Calculated properties

formula & space group & method & result \\
\hline
Hf3S4 & R3m & r2SCAN meta-GGA & cell volume (hexagonal axes) 411.8 Å³; number of atoms in the cell 21 \\
cubic Al$_2$CoLi & #225 & PW91 & cell volume 202.4 Å³; number of formula units Z 4; volume per atom 12.65 Å³ \\
LiCaVO4 & I212121 & r2SCAN meta-GGA & cell volume 339.4 Å³; number of formula units Z 4 \\
cubic Al$_2$Mg$_6$N & #225 & HSE06 hybrid DFT & cell volume 655.2 Å³; number of atoms in the cell 36 \\
triclinic CCuPd & #1 & r2SCAN meta-GGA & cell volume (72 atoms) 861.1 Å³ \\
orthorhombic Ge$_7$Sn & #25 & AM05 & cell volume 196.8 Å³; number of formula units Z 1 \\
InB4P5 & R3m & PET-MAD-S 1.6 (machine-learned potential) & cell volume (hexagonal axes) 431.6 Å³; number of atoms in the cell 30 \\
trigonal AgLa$_3$Zn$_2$ & #164 & PET-OMAD-S (machine-learned potential) & cell volume (6 atoms) 153.4 Å³ \\
tetragonal ordered PbS$_{0.2}$Se$_{0.4}$Te$_{0.4}$ & #107 & DFT (PBEsol) & cell volume (20 atoms) 602.6 Å³ \\
hcp Ar & P63/mmc & r2SCAN+D3(BJ) & cell volume 74.27 Å³; number of atoms in the cell 2 \\
Sr2FeAlO5 & P1 & r2SCAN+U & cell volume (Z = 2) 236.5 Å³ \\
double perovskite Ca$_3$O$_6$W & - & B3LYP & cell volume 263.2 Å³; number of atoms in the cell 20 \\